Calculated properties

| Crystal | Space group | Functional | VB spin splitting [meV] | Valence-band spin-splitting coefficient α [eV Å] | CB spin splitting [meV] | Coefficient α of the linear-in-k spin splitting in the conduction band [eV Å] |
|---|---|---|---|---|---|---|
| RbNaTe (rubidium sodium telluride) | P4/nmm | r2SCAN+SOC | 0.00 | 0.00 | 0.00 | 0.00 |
| C26H24Cl6N2O2Pt | P-1 | r2SCAN+SOC | 0.00 | 0.00 | 0.00 | 0.00 |
| K3Hg2CdF9 (potassium mercury cadmium fluoride) | P-3m1 | r2SCAN+SOC | 0.00 | 0.00 | 0.00 | 0.00 |
| ordered AgTa0.5Nb0.5O3 | P4/mmm | r2SCAN+SOC | 0.00 | 0.00 | 0.00 | 0.00 |